DFT results

formula & space group & case & method & result \\
\hline
InSc$_{2}$Mg & Pmmm & neutral Mg$_{i}$ center, 32 atoms per supercell & AM05 & near-Fermi-level density of states (DOS, window half-width ≈ 0.4 eV) 0.914 states/eV per atom \\
Ge5SbTe7 & Cm & - & HSE & calculated band gap 0.00 eV \\